First-principles data

[GGA-PBE] silicon dioxide (SiO2) [Ama2, #40]: net magnetic moment = 0.00 μB/atom
[LDA] MoPtSe4 [P-6m2, #187]: formation energy = -0.30 eV/atom
[r2SCAN+rVV10] NaLi4Sb4 [Immm, #71]: volume = 21.5 Å³/atom
[LDA] Sc9Al9S2N16 [Cm], middle pair (remark: doubtful: it includes the strain energy of another functional's geometry): interaction energy of the pair (negative for attraction) = -1.734 eV